BEEF-vdW gives Ca3Ag2 (R-3) a unit cell volume (hexagonal axes, 45 atoms) of 1386 Å³ and a volume per atom of 30.80 Å³. HSEsol gives Ca<sub>7</sub>MnSn<sub>4</sub>Se<sub>16</sub> (C2/m, no. 12) a unit cell volume of 1529 Å³ and a number of formula units Z of 2. r2SCAN meta-GGA gives La<sub>2</sub>MgReO<sub>6</sub> (R-3, no. 148) a unit cell volume (hexagonal axes) of 375.6 Å³ and a number of atoms in the cell of 30. r2SCAN meta-GGA gives Ni<sub>6</sub>InSi (P4/mmm, no. 123) a unit cell volume of 92.16 Å³ and a number of atoms in the cell of 8. r2SCAN+SOC gives Nb2RuZn (P4/mmm) a unit cell volume (Z = 1) of 63.83 Å³. PW91 gives AuCu3-type YIn3 (Pm-3m) a unit cell volume (Z = 1) of 100.8 Å³ and a volume per atom of 25.20 Å³. r2SCAN+rVV10 gives cubic inverse perovskite Ca<sub>3</sub>SiO a unit cell volume (5 atoms) of 102.6 Å³. LAK predicts that Au2InBi (P4/mmm) has a unit cell volume (4 atoms) of 109.8 Å³ and a volume per atom of 27.44 Å³. N12 gives ordered Ga<sub>0.5</sub>Al<sub>0.5</sub>N (R3m, no. 160) a unit cell volume (hexagonal axes) of 127.9 Å³ and a number of atoms in the cell of 12. N12 gives ordered In<sub>0.5</sub>Ga<sub>0.5</sub>N (R-3m, no. 166) a unit cell volume (hexagonal axes) of 129.5 Å³ and a number of atoms in the cell of 12. PET-OMat-S (machine-learned potential) gives Zn2InPN4 (Pmn21) a unit cell volume (Z = 2) of 190.0 Å³. r2SCAN meta-GGA predicts that Sr2Pt3CuSi4 (P-4m2) has a unit cell volume of 181.2 Å³, a number of atoms in the cell of 10 and a volume per atom of 18.12 Å³.